Computed values

Calculations on Al2Mg4La3 (C2/m, No. 12) with r²SCAN yield a L* of 83, a CIELAB a* of -2, a b* (CIELAB color) of 3 and a colour coordinate C* (CIELAB) of 4.

With RPA@r2SCAN, we obtain for Ti5N4 (I4/m, No. 87) (remark: doubtful: it includes the strain energy of another functional's geometry) a formation energy per atom of -1.64 eV per atom.

With r²SCAN, we obtain for manganese(II) hexacyanoruthenate(II) (Mn2Ru(CN)6) (P-31m, No. 162) a mean Bader atomic volume of manganese of 10.5 Å^3, a mean Bader atomic volume of ruthenium of 12.8 Å^3, a mean Bader atomic volume of carbon of 11.0 Å^3 and a mean Bader atomic volume of nitrogen of 18.0 Å^3.

With r²SCAN, we obtain for Pr2Te4O11 (C2/c, No. 15) (at a temperature of 600 K) a median speed of heat-carrying phonons along the highest-κ direction of 2.0 km s⁻¹ and a median τ of heat-carrying phonons along the κ_max direction of 4.5 ps.

Calculations on ordered Sr0.5Ca0.5Pd (P4/mmm, No. 123) with r²SCAN yield an absorption cross section per particle volume (C_abs/V) for a small sphere immersed in water, 400 to 700 nm of 35 μm²/μm³ and an absorption cross section per particle volume (C_abs/V) for a small sphere immersed in water, 700 to 1350 nm of 4.7 μm²/μm³.

Calculations on amorphous silicon potassium sodium oxide (Si0.5K0.29Na0.21O1.25) with r2SCAN+rVV10 (remark: a learned potential made the glass) yield a high-frequency dielectric constant of 2.22 and a static permittivity ε_s of 6.13.

Calculations on MnAgAs2O7 (C2, No. 5) with r2SCAN+U yield a shear modulus G of 21 GPa and a Young modulus of 58 GPa.

With r²SCAN, we obtain for Rh6CoV2 (Fmmm, No. 69) a 44 component of the elastic stiffness tensor in Voigt notation of 122 GPa, a 55 component of the elastic stiffness tensor in Voigt notation of 187 GPa and a 66 component of the elastic stiffness tensor in Voigt notation of 141 GPa.

Calculations on Y4Sb2AsTe (P2/m, No. 10) with r2SCAN+rVV10 yield an interband ε_2 at 0.5 eV of 2.4, an interband ε_2 at 0.75 eV of 0.62, an interband ε_2 at 1 eV of 0.76, an interband ε_2 at 1.25 eV of 4.0, an interband ε_2 at 1.5 eV of 6.1 and an interband ε_2 at 2 eV of 8.0.

With r²SCAN, we obtain for Pt3Ti2 (C2/m, No. 12) a lowest optical phonon frequency at Γ (imaginary shown as negative) of 93.93 cm⁻¹.

With PBEsol, we obtain for SnIrMnTi (F-43m, No. 216) a Poisson's ratio (Voigt–Reuss–Hill average) of 0.299, a longitudinal sound velocity v_l (polycrystalline) of 5.514 km s⁻¹, a S-wave velocity of the polycrystalline material of 2.951 km s⁻¹ and a Debye temperature Θ_D from the average sound velocity of 401.3 K.

With r²SCAN, we obtain for TiNbV (P4/nmm) a hyperbolic window width of 0.00 eV and a ⟨ε_2^inter⟩ (800–2500 nm) of 58.

With PBEsol+DMFT, we obtain for In2AgAu2Pd (R3m, No. 160) a long-time d-shell moment in the paramagnet (maximum over sites) of 0.000 Bohr magnetons, a largest instantaneous d-shell magnetic moment of 0.647 Bohr magnetons and a quasiparticle mass renormalisation of 1.007.

Calculations on amorphous silicon boron calcium aluminum oxide (Si0.41B0.23Ca0.19Al0.17O1.61) with r2SCAN+rVV10 (remark: a learned potential made the glass) yield an average bond distance of 1.824 Å and a formation energy per atom of -2.993 eV per atom.

With r²SCAN, we obtain for Mg(NO3)3 (Cc) a (ρλ)_max (worst transport axis) of 807 ×10⁻¹⁶ Ω m² and a transport spin polarisation of -100 %.

With HSE06, we obtain for KNiO6I (P312) (+2.4% uniaxial strain along [0001]) a theoretical bandgap of 3.26 eV.

Calculations on OsO5P (C2/c, No. 15) with r2SCAN shifted to the HSE06 gap yield a theoretical offset of the absorption onset above the band gap of 0.08 eV, a direct-transition absorption onset at α = 10 × 10⁴ cm⁻¹ of 2.08 eV and a limiting efficiency of a 0.5-micrometre-thick solar cell based on the direct absorption spectrum of 22.0 %.

Calculations on the PdSc (010) surface (Cmcm, No. 63) (t_film = 9.8 Å) with r²SCAN yield a N(E) within ~0.2 eV of E_F of 0.686 states/eV per atom.

With optB88-vdW, we obtain for Ba4SbSe2Br (I4/mmm, No. 139) a formation energy per atom of -1.94 eV per atom.

With r2SCAN+U+rVV10, we obtain for Tl2MnF5·H2O (Cmcm, No. 63) a F rms displacement from equilibrium along a, ⟨u_a²⟩^(1/2), at 298 K of 0.168 Å, a F rms displacement from equilibrium along b, ⟨u_b²⟩^(1/2), at 298 K of 0.164 Å and a root-mean-square displacement of fluorine along the c axis at 298 K of 0.138 Å.

Calculations on rhombohedral Ba2PCl(10-14)/cubic Mg3NF3(100) with r2SCAN+rVV10 with HSE06 band edges yield a valence band discontinuity ΔE_v (positive if higher in Ba2PCl) of 1.80 eV and a conduction band discontinuity ΔE_c (positive if higher in Ba2PCl) of -1.87 eV.

With r²SCAN, we obtain for CoCa2LiN2 (P42/mnm, No. 136) a m_e* (∥ ab) of 0.94 m_0 and an electron effective mass along the c axis of 10 m_0.

With Boltzmann equation in r2SCAN, we obtain for MgCdO2 (R-3m) a r2SCAN BTE coherent share of κ_lat at 300 K of 3.80 %, a ratio of maximum to minimum directional lattice thermal conductivity at 300 K from the Boltzmann transport equation with the r2SCAN functional of 1.12, a smallest principal value of the lattice thermal conductivity tensor at 300 K from the Boltzmann transport equation with r²SCAN of 8.10 W/(m K), a mean fractional phonon linewidth at T = 300 K from r²SCAN Boltzmann transport calculations of 2.55 % and an average lattice thermal conductivity at 300 K (r2SCAN) of 8.7 W/(m K).

With r²SCAN, we obtain for Ga2Ni2Zr (P4/nmm, No. 129) a mean atomic volume of 14.7 Å^3/atom.

Calculations on ZnLiKTe2 (P3m1, No. 156) with SevenNet-l3i5 (machine-learned potential) yield a formation energy per atom of -0.85 eV per atom.

With r2SCAN+U, we obtain for NiBaF5 (Immm, No. 71) a magnitude of the Ni quadrupole coupling constant of 17.6 MHz and a highest NQR transition frequency for Ni of 8.82 MHz.

Calculations on IrRhLa4Te2 (P2/m, No. 10) with r2SCAN+rVV10 yield a shear modulus G of 28.9 GPa, a Young modulus of 75.9 GPa, a Poisson ratio (ν) of 0.31, a density of 7.69 g/cm³, a bulk modulus under hydrostatic loading of 67.8 GPa and a universal anisotropy factor A_U of 0.48.

With r²SCAN, we obtain for RhAl3 (P63/mmc) (on the lattice of CoAl3) a N(E) within ~0.2 eV of E_F of 0.160 states/eV per atom.

With r²SCAN, we obtain for the (010) surface of Cd4OS3 (Pmn21) (ending in Cd2S2 over CdO) a displacement of surface cadmium atoms away from the middle of the slab of -0.49 Å and a displacement of surface sulfur atoms away from the middle of the slab of 0.17 Å.

With r2SCAN+rVV10, we obtain for PbLaO5N (Cm, No. 8) an energy above the ground-state hull of 63 meV per atom, a cohesion energy of 5.00 eV per atom, a density of 6.14 g/cm³ and a ΔH_f (incl. SOC) of -1.669 eV per atom.

With G₀W₀@HSE06, we obtain for VAgRb2Se4 (Fddd, No. 70) a smallest direct quasiparticle gap from G0W0 on top of HSE06 of 2.64 eV and a G0W0 offset of the lowest direct gap above the band gap (HSE06 starting point) of 0.19 eV.

Calculations on an In/Ge(110) Schottky junction with r2SCAN with HSE06 band edges yield a Schottky barrier to the conduction band of 0.702 eV and a Schottky barrier to the valence band of -0.0498 eV. In experiments on In on Ge, the Schottky barrier for electrons is 0.64 eV (300 K, n-type, highest reported value).